DFT results

Formula	Space group	System	Method	Remark	Formation energy [eV]
Mn6Ga5	P63/mmc	neutral Ga vacancy (next to 2 Ga and 6 Mn), 44-atom cell, Ga-rich	r2SCAN+rVV10	doubtful: it includes the strain energy of another functional's geometry	0.9